First-principles data

Task: estimate the r²SCAN result for monoclinic CaMg(TeO3)2 (space group C2/c) (remark: without LO-TO splitting).
Answer: highest optical phonon frequency at Γ 831 cm⁻¹